## LaCu4Au8 (I4/mmm)
r2SCAN results
avg. Im ε_inter for λ from 800 to 2500 nm: 55

## VWAl (Cmcm, No. 63)
r2SCAN results
avg. Im ε_inter for λ from 800 to 2500 nm: 42

## ScPd₂Ge (Cmcm, No. 63)
r2SCAN results
avg. Im ε_inter for λ from 800 to 2500 nm: 30